C12H6O3 (space group C2/c) was studied in r2SCAN+rVV10, where its electron mass (along c) equals 3.2 m_e, its electron mass (along b) equals 3.3 m_e and its electron mass (normal to the bc plane) equals 18 m_e.
Within r2SCAN+rVV10 with HSE06 band edges, P4mm BaTiO3(100) on Pn-3m Cu2O(110) is found to have a valence offset (film less substrate) of -2.33 eV and a conduction offset (film less substrate) of -0.99 eV.
Within DFT-HSE06, W2CrTa3C3 (space group P3m1) is found to have a volume of 12.5 Å³/atom.
VCuF6 (space group I4/mmm) was studied in DFT-HSE06, where its calculated band gap equals 3.46 eV.